Calculated properties

Crystal	Symmetry	Method	Remark	Result
HfRhSi	P-62m, #189	PBEsol	-	volume of the conventional unit cell 138.3 Å³; number of atoms in the cell 9
Ga2S3	C2	PBEsol	-	volume of the conventional unit cell 416.6 Å³; number of formula units Z 4
W4S3Se4Te	Cm, #8	GFN1-xTB (tight binding)	doubtful: it relaxed to a cell whose proportions differ from the given one's by over 8%	volume of the conventional unit cell 436.0 Å³; number of atoms in the cell 24
Sn2CdSeTe2	P3m1, #156	PBEsol	-	volume of the conventional unit cell (6 atoms) 168.7 Å³